Calculated properties

- As₂Se₃(010) with a Cs(110) overlayer: r²SCAN+rVV10 (remark: this method failed a lab check: work of separation) work of separation 1.02 J/m²
- Fm-3m Pt(111) on Imma BaAg2(121), fit 3: r²SCAN+rVV10 work of separation 2.68 J/m², shortest distance across 2.62 Å, contact potential 3.25 eV